Simulation summary

Within Boltzmann equation in PET-MAD, on a structure that the potential relaxed and DFT didn't, Bi1 Te2 Tl1 (R3m, rhombohedral) (temperature: 300) is found to have an average lattice thermal conductivity at 300 K from the Boltzmann transport equation with a machine-learned potential of 0.65 W/(m·K), a BTE-calculated κ_latt in the direction of easiest heat flow at 300 K (ML interatomic potential) of 0.70 W/(m·K), a lowest principal lattice thermal conductivity (LTC) at 300 K from a phonon BTE calculation with a machine learning potential (MLP) of 0.55 W/(m·K), a lattice thermal conductivity anisotropy ratio κ_max/κ_min at 300 K (BTE, machine-learned potential) of 1.28, a κ_L,avg (300 K, isotopically pure, BTE, MLIP) of 0.65 W/(m·K) and an average fractional linewidth Γ/ω at T = 300 K from the phonon BTE with an ML potential of 4.75 %.
Ge3Si3BAs (R3m) (temperature: 300) was studied in Boltzmann equation in PET-MAD, on a structure that the potential relaxed and DFT didn't, where its average lattice thermal conductivity at 300 K from the Boltzmann transport equation with a machine-learned potential equals 45.78 W/(m·K), its BTE-calculated κ_latt in the direction of easiest heat flow at 300 K (ML interatomic potential) equals 47.06 W/(m·K), its lowest principal lattice thermal conductivity (LTC) at 300 K from a phonon BTE calculation with a machine learning potential (MLP) equals 45.14 W/(m·K), its lattice thermal conductivity anisotropy ratio κ_max/κ_min at 300 K (BTE, machine-learned potential) equals 1.04, its κ_L,avg (300 K, isotopically pure, BTE, MLIP) equals 51.19 W/(m·K) and its average fractional linewidth Γ/ω at T = 300 K from the phonon BTE with an ML potential equals 0.33 %.
In3 Li3 Ni4 Pb1 Ti4 (R3m, rhombohedral) (temperature: 300) was studied in Boltzmann equation in PET-OMat, on a structure that the potential relaxed and DFT didn't, where its average lattice thermal conductivity at 300 K from the Boltzmann transport equation with a machine-learned potential equals 4.59 W/(m·K), its BTE-calculated κ_latt in the direction of easiest heat flow at 300 K (ML interatomic potential) equals 4.71 W/(m·K), its lowest principal lattice thermal conductivity (LTC) at 300 K from a phonon BTE calculation with a machine learning potential (MLP) equals 4.35 W/(m·K), its lattice thermal conductivity anisotropy ratio κ_max/κ_min at 300 K (BTE, machine-learned potential) equals 1.08, its κ_L,avg (300 K, isotopically pure, BTE, MLIP) equals 4.65 W/(m·K) and its average fractional linewidth Γ/ω at T = 300 K from the phonon BTE with an ML potential equals 0.97 %.
B1 Br1 Mg2 N2 (R-3m, rhombohedral) (temperature: 300) was studied in Boltzmann equation in PET-MAD, on a structure that the potential relaxed and DFT didn't, where its average lattice thermal conductivity at 300 K from the Boltzmann transport equation with a machine-learned potential equals 8.75 W/(m·K), its BTE-calculated κ_latt in the direction of easiest heat flow at 300 K (ML interatomic potential) equals 10.27 W/(m·K), its lowest principal lattice thermal conductivity (LTC) at 300 K from a phonon BTE calculation with a machine learning potential (MLP) equals 5.72 W/(m·K), its lattice thermal conductivity anisotropy ratio κ_max/κ_min at 300 K (BTE, machine-learned potential) equals 1.80, its κ_L,avg (300 K, isotopically pure, BTE, MLIP) equals 9.10 W/(m·K) and its average fractional linewidth Γ/ω at T = 300 K from the phonon BTE with an ML potential equals 1.65 %.